DFT results

| crystal | symmetry | method | result |
|---|---|---|---|
| AlAsO4 | Cmcm | DFT-r2SCAN | electron effective mass along the a axis 0.33 m_e; m<sub>e</sub>* along b 0.48 m_e; m<sub>e</sub>* along c 0.51 m_e |
| KCrZrS<sub>4</sub> | Pm | DFT-r2SCAN | m<sub>e</sub>* along b 0.31 m_e; effective mass of electrons in the [10−1] direction 11 m_e; effective electron mass at 14° to the [101] direction 18 m_e |